DFT results

formula, symmetry, functional, phonon entropy Sph(50 K) [J/(mol K)], phonon entropy Sph(100 K) [J/(mol K)], phonon entropy Sph(200 K) [J/(mol K)], phonon entropy Sph(298 K) [J/(mol K)], phonon entropy Sph(600 K) [J/(mol K)], phonon entropy Sph(1000 K) [J/(mol K)]
rhombohedral Ag6 F12 Sn1, R-3, DFT (r2SCAN), 108, 264, 505, 671, 986, 1224
V3GaC2, P63/mmc, DFT (r2SCAN), 3.6, 20.4, 64.8, 105.0, 193.2, 265.2
orthorhombic K2 O2 Zn1, Ibam, DFT (r2SCAN), 16.5, 49.5, 107.0, 149.5, 231.0, 293.5
monoclinic Ca1 F5 Fe1, P21/c, r²SCAN+U, 14.0, 49.0, 119.7, 175.0, 285.6, 372.4
monoclinic Lu1 O9 P3, Cc, DFT (r2SCAN), 22, 66, 152, 224, 393, 541
PdAlCrO6, P42nm, DFT (r2SCAN), 2.7, 16.2, 66.6, 118.8, 245.7, 353.7
Ba2ZnAs2, Cmc21, r²SCAN+rVV10, 35.0, 91.0, 167.0, 214.5, 300.5, 364.0
trigonal Cs1 Mo2 O8 Sc1, P-3m1, DFT (r2SCAN), 47, 114, 227, 311, 487, 631